{"formula": "Zn4InGaO7", "sg": "P63/mmc, hexagonal", "xc": "r2SCAN meta-GGA", "isochoric heat capacity C_V at T = 50 K [J/(mol K)]": 42, "isochoric heat capacity C_V at T = 100 K [J/(mol K)]": 108, "isochoric heat capacity C_V at T = 200 K [J/(mol K)]": 204, "isochoric heat capacity C_V at T = 298 K [J/(mol K)]": 255, "isochoric heat capacity C_V at T = 600 K [J/(mol K)]": 304, "isochoric heat capacity C_V at T = 1000 K [J/(mol K)]": 317}